First-principles data

orthorhombic ZrAsP (Pnma, No. 62)
functional: r2SCAN
mean Bader effective charge QB of Zr: 1.77 e
mean Bader effective charge QB of As: -0.54 e
mean Bader effective charge QB of P: -1.23 e

tetragonal MgSrB12 (P4/mmm, No. 123)
functional: r2SCAN
mean Bader effective charge QB of Sr: 1.55 e
mean Bader effective charge QB of Mg: 1.77 e
mean Bader effective charge QB of B: -0.28 e

BaCuF5 (Immm)
functional: r2SCAN
mean Bader effective charge QB of Ba: 1.77 e
mean Bader effective charge QB of Cu: 1.59 e
mean Bader effective charge QB of F: -0.67 e

orthorhombic AlAg2Zr2 (Cmmm, No. 65)
functional: r2SCAN
mean Bader effective charge QB of Zr: 0.89 e
mean Bader effective charge QB of Ag: -0.50 e
mean Bader effective charge QB of Al: -0.78 e

La6P3TeSe2 (C2/m)
functional: r²SCAN+rVV10
mean Bader effective charge QB of La: 1.62 e
mean Bader effective charge QB of P: -1.86 e
mean Bader effective charge QB of Te: -1.33 e
mean Bader effective charge QB of Se: -1.42 e

monoclinic Mn2Na3Cl8 (C2/m, No. 12)
functional: r²SCAN+U+rVV10
mean Bader effective charge QB of Na: 0.87 e
mean Bader effective charge QB of Mn: 1.54 e
mean Bader effective charge QB of Cl: -0.71 e

tetragonal Rh3Mg5 (I4/mmm, No. 139)
functional: r2SCAN
mean Bader effective charge QB of Mg: 1.52 e
mean Bader effective charge QB of Rh: -2.53 e

orthorhombic Cr2VGe (Ama2, No. 40)
functional: r2SCAN
mean Bader effective charge QB of V: 0.69 e
mean Bader effective charge QB of Cr: 0.21 e
mean Bader effective charge QB of Ge: -1.12 e

K3AsS3 (P213)
functional: r²SCAN+rVV10
mean Bader effective charge QB of K: 0.81 e
mean Bader effective charge QB of As: 0.74 e
mean Bader effective charge QB of S: -1.06 e

elpasolite NaCs2SbCl6
functional: r²SCAN+rVV10
mean Bader effective charge QB of Cs: 0.89 e
mean Bader effective charge QB of Na: 0.88 e
mean Bader effective charge QB of Sb: 1.72 e
mean Bader effective charge QB of Cl: -0.73 e

orthorhombic Ga9Pt4Y11 (Cmmm, No. 65)
functional: r2SCAN
mean Bader effective charge QB of Y: 1.57 e
mean Bader effective charge QB of Pt: -1.87 e
mean Bader effective charge QB of Ga: -1.08 e

orthorhombic ScY3Te4 (Cmmm, No. 65)
functional: r²SCAN+rVV10
mean Bader effective charge QB of Y: 1.63 e
mean Bader effective charge QB of Sc: 1.49 e
mean Bader effective charge QB of Te: -1.59 e

triclinic InTlP2Se6 (P-1, No. 2)
functional: r²SCAN+rVV10
mean Bader effective charge QB of Tl: 0.60 e
mean Bader effective charge QB of In: 1.20 e
mean Bader effective charge QB of P: 0.42 e
mean Bader effective charge QB of Se: -0.44 e

CuAg3Au2 (P-1)
functional: r2SCAN
mean Bader effective charge QB of Cu: 0.27 e
mean Bader effective charge QB of Ag: 0.10 e
mean Bader effective charge QB of Au: -0.29 e

orthorhombic Ru2WTa3 (Imma, No. 74)
functional: r2SCAN
mean Bader effective charge QB of Ta: 1.07 e
mean Bader effective charge QB of W: -0.76 e
mean Bader effective charge QB of Ru: -1.22 e

K3Ag4F12 (Im-3)
functional: r2SCAN
mean Bader effective charge QB of K: 0.91 e
mean Bader effective charge QB of Ag: 1.33 e
mean Bader effective charge QB of F: -0.67 e